DFT results

## cubic titanium nitride (100)/cubic NbRuSb (110) interface
r2SCAN+rVV10 results
remark: this method failed a lab check: work of separation
work of separation (WoS): 1.77 J m⁻²

## Ba$_{3}$Sc$_{2}$O$_{6}$ in I4/mmm, at 300 K
DFT (r2SCAN) results
phonon thermal conductivity in the a direction inside one 100 nm grain: 4.0 W/m-K
intragrain lattice thermal conductivity along b for a grain size of 100 nm: 4.0 W/m-K
intragrain lattice thermal conductivity along c for a grain size of 100 nm: 2.1 W/m-K

## CaCdAsH in P6$_{3}$mc, +1.5% uniaxial strain along [11-20]
r2SCAN+D3(BJ) results
atomic volume: 20 Å^3/atom

## ZrCl4 in Pca21
r2SCAN+rVV10 results
m$_{e}$* along a: 2.9 m0
electron mass parallel to the b-axis: 4.9 m0
electron effective mass along c: 15 m0

## SrIrBN in P4/nmm, 193Ir Mössbauer spectrum
DFT (r2SCAN) results
chemical isomer shift of Ir relative to iridium metal: 0.55 mm/s

## BiSb$_{3}$Se$_{4}$Te$_{2}$ in Cm, 2D slab, 3 layers
HSE06+D3 results
mean nearest-neighbor separation: 2.796 Å

## Zr2Si2TeSe in P4mm
DFT (r2SCAN) results
atomic volume: 21 Å^3/atom

## Fe$_{2}$MnGa in I4/mmm, (101) face, terminated by a half layer of Mn, with Fe beneath
DFT (r2SCAN) results
mean surface energy γ: 1.98 J m⁻²
half the trace of the mean surface stress tensor (tensile positive): 1.9 N/m

## VCu in Pm-3m
hybrid DFT (HSE06) results
average DOS within approximately ±0.2 eV of the Fermi level: 0.373 states/eV per atom
Fermi velocity averaged over the Fermi surface: 2.438 10⁵ m/s

## V$_{4}$WRu in Cmmm
DFT (r2SCAN) results
DOS at E$_{F}$: 0.46 per eV per atom

## C$_{17}$H$_{17}$BrClNO$_{3}$ in P$\bar{1}$
r2SCAN+rVV10 results
H–O nearest-neighbor distance: 0.97 Å
H–N nearest-neighbor distance: 1.01 Å
C–H nearest-neighbor distance: 1.08 Å
C–O nearest-neighbor distance: 1.21 Å
NN C–C separation: 1.38 Å
C–N nearest-neighbor distance: 1.38 Å

## Fe$_{3}$Pd$_{13}$ in Amm2
DFT (r2SCAN) results
DOS at E$_{F}$: 0.61 per eV per atom

## CuSn$_{2}$GaO$_{4}$ in C2/m, +2% uniaxial strain along [001]
DFT-PBEsol results
min. optical phonon freq. at Γ (imag. as negative): 79.61 cm⁻¹

## TaV$_{3}$Ru$_{4}$ in R$\bar{3}$m
DFT (r2SCAN) results
net magnetization: 0.4 μ_B/atom

## BaCa2SeO6 in R-3, +1% biaxial strain in the (0001) plane
DFT-PBEsol results
min. optical phonon freq. at Γ (imag. as negative): 93.29 cm⁻¹
one-third of the trace of the high-frequency dielectric tensor: 3.903
orientationally averaged refractive index in the long-wavelength limit: 1.976
birefringence n$_{∥}$ − n$_{⊥}$ relative to the optic axis: -0.016

## HfNi2Cu in I4/mmm
DFT (r2SCAN) results
reflectivity at 450 nm: 55 %
reflectivity at 550 nm: 55 %
reflectivity at 633 nm: 54 %
reflectivity at 650 nm: 54 %